Simulation summary

r2SCAN predicts that Ni1 Si3 Tb2 in P6/mmm (remark: 4f moments left out) has a magnetic moment of 0.00 μB/formula unit.